Simulation summary

Q: What does r2SCAN+rVV10 give for Cs2NaHgCl5 (Cmc21)?
A: The mean Bader charge (Cs) is 0.86 e, the mean Bader charge (Na) is 0.87 e, the mean Bader charge (Hg) is 0.93 e and the mean Bader charge (Cl) is -0.71 e.

Q: What does r2SCAN give for Ir2Cu3Zn4 (C2/m)?
A: The reflectance (450 nm) is 54 %, the reflectance (550 nm) is 60 %, the reflectance (633 nm) is 65 % and the reflectance (650 nm) is 65 %.